Simulation summary

Task: estimate the r2SCAN+rVV10 result for AlB2-type magnesium diboride (0001) in No. 191.
Answer: electron work function 3.68 eV

Task: estimate the r2SCAN result for intermetallic La3Mg3PdIn2 in No. 189.
Answer: N(EF) 0.84 per eV per atom

Task: estimate the r2SCAN+rVV10 with HSE06 band edges result for a scandium self-interstitial in Sc2Te3 (scandium sesquitelluride) in No. 70 (defect formation energy minimized over growth conditions) (remark: further charges may be stable).
Answer: E_form (EF at midgap) 0.01 eV

Task: estimate the r2SCAN result for intermetallic BaCaMg2Ni in No. 123.
Answer: ρλ product along the least favorable axis 25.7 ×10⁻¹⁶ Ω m² and spin polarization of the current 13 %

Q: What does r2SCAN+rVV10 give for Ba2Cu2PaSe5 in C2/m?
A: The absolute value of the spin moment μS at the Pa site (SOC included) is 0.87 μ_B.

Task: estimate the r2SCAN result for the HfO2/largely disordered LaRu interface, with 7 interfacial O atoms per nm² (remark: a learned potential made the glass; this method failed its lab check).
Answer: effective metal work function 3.392 eV

Task: estimate the r2SCAN+U+rVV10 result for the rubidium strontium vanadium chloride RbSrVCl6 in No. 149.
Answer: formation energy relative to the convex hull 74 meV per atom and mass per unit volume 2.56 g cm⁻³

Q: What does r2SCAN give for La3Cu3Zn in Cmcm?
A: The cell volume per atom is 22.6 Å³ per atom.

Task: estimate the r2SCAN result for the barium iridium gallium germanide BaIr2GaGe in No. 129.
Answer: shortest Ir–Ge bond length 2.50 angstrom, shortest Ir–Ga bond length 2.56 angstrom and shortest Ba–Ir bond length 3.30 angstrom

Task: estimate the r2SCAN result for the thulium platinum silicide TmPt2Si in No. 62.
Answer: Vzz at the Si nucleus 1.70 ×10²¹ V/m²

Task: estimate the r2SCAN+rVV10 result for amorphous Hf30.6Si7.7O32.1N29.6 (remark: a learned potential made the glass; this method failed its lab check; its conductivities tend to be low).
Answer: κAF at 100 K 0.360 W/(m·K), κAF at 150 K 0.492 W/(m·K), κAF at 200 K 0.598 W/(m·K), κAF at 250 K 0.679 W/(m·K), κAF at 400 K 0.818 W/(m·K) and κAF at 500 K 0.863 W/(m·K)

Task: estimate the r2SCAN+rVV10 result for the rubidium potassium mercury antimonide Rb2K2HgSb2 in No. 166.
Answer: Vzz at the Rb nucleus 5.77 ×10²¹ V/m², Rb quadrupolar asymmetry parameter ηQ 0.00, magnitude of CQ(Rb) 18.6 MHz, Rb NQR frequency ν_NQR (highest line) 9.31 MHz, Vzz at the K nucleus 0.65 ×10²¹ V/m² and K quadrupolar asymmetry parameter ηQ 0.00

Task: estimate the r2SCAN result for Sn-119 Mossbauer data on intermetallic Y6FeSn2 in No. 189.
Answer: Sn Mössbauer isomer shift with respect to CaSnO3 or SnO2 1.74 mm/s, quadrupolar splitting for Sn -0.19 mm/s and Sn quadrupolar asymmetry parameter ηQ 0.00

Q: What does r2SCAN+SOC give for Ni14ZnIn in Amm2?
A: The dimensionless magnetic hardness (κ) is 1.11, the theoretical maximum energy product is 62 kJ/m³ and the spin magnetization is 0.56 T.

Task: estimate the r2SCAN result for the copper magnesium fluoride CuMgF5 in No. 71.
Answer: formation energy relative to the convex hull 80 meV per atom, crystal binding energy relative to isolated atoms 3.94 eV/atom and mass per unit volume 3.61 g cm⁻³

Task: estimate the HSE06 result for C49 titanium disilicide ((100)-plane biaxial strain: -1%).
Answer: theoretical E_gap 0.00 eV
As measured, unstrained TiSi2 (C49, Cmcm) has a band gap of 0 eV (metallic, no gap).